Calculated properties

## CuLaBaS3 [Pnma, #62]
r2SCAN results
hole effective mass along [001]: 1.5 mₑ
b-axis hole mass m_h,b: 2.2 mₑ
hole effective mass along the a axis: 2.9 mₑ